First-principles data

We ran r2SCAN meta-GGA on BFeMn (space group Cmcm, #63) and found that its interband ε2 (0.5 eV) is 58, its interband ε2 (0.75 eV) is 44, its interband ε2 (1 eV) is 38, its interband ε2 (1.25 eV) is 35, its interband ε2 (1.5 eV) is 30 and its interband ε2 (2 eV) is 24. When BaPdSr<sub>3</sub> (space group Cmmm, #65) is calculated with r2SCAN+rVV10, the interband ε2 (3 eV) is 3.7 and the interband ε2 (5 eV) is 1.5. We ran r2SCAN meta-GGA on CaCu<sub>3</sub>Ga<sub>2</sub> (space group Cmcm, #63) and found that its interband ε2 (0.5 eV) is 72, its interband ε2 (0.75 eV) is 41, its interband ε2 (1 eV) is 37, its interband ε2 (1.25 eV) is 32, its interband ε2 (1.5 eV) is 29 and its interband ε2 (2 eV) is 18. We ran r2SCAN meta-GGA on AgMg<sub>6</sub>Pt (space group R-3m, #166) and found that its interband ε2 (3 eV) is 7.1 and its interband ε2 (5 eV) is 2.8.